According to PBE, CuS6 (space group C2) has a total magnetic moment of 0.00 μB/formula unit. According to rMS-RPBEl, ZrWCoSi₂ (space group I4̄m2) (remark: another spin order may be lower) has a total magnetic moment of 1.79 μB/formula unit. At the vdW-DF-cx level, MnFeSn (space group Pnma) shows a total magnetic moment of 4.94 μB/formula unit. According to PBE+U, K3NiCrO4 (space group Cmcm) (remark: another spin order may be lower) has a total magnetic moment of 3.00 μB/formula unit. According to LDA, ZrVN₂ (space group P4/mmm) (remark: doubtful) has a total magnetic moment of 0.00 μB/formula unit. At the r²SCAN level, BaCaSn₂O₆ (space group P4/mmm) shows a total magnetic moment of 0.00 μB/formula unit. According to r2SCAN+D4, Li3Ge4Cl11 (space group P-1) has a total magnetic moment of 0.00 μB/formula unit. At the HSE06 level, FeVO4 (space group Cmcm) shows a total magnetic moment of 0.00 μB/formula unit. At the HSE06 level, LuTaO₄ (space group P2/c) shows a total magnetic moment of 0.00 μB/formula unit. According to r²SCAN, Ti3SnO8 (space group P2) has a total magnetic moment of 0.00 μB/formula unit. According to vdW-DF-cx, TbLuCl₆ (space group P6̄) (remark: 4f moments left out) has a total magnetic moment of 0.00 μB/formula unit. At the r²SCAN level, KBaFe2O4 (space group I-4) shows a total magnetic moment of 1.00 μB/formula unit.